Simulation summary

compound	space group	method	unit-cell volume (44 atoms) [Å³]	volume per atom [Å³]
Pb2V2O7	P21/c	DFT (r2SCAN)	660.0	15.00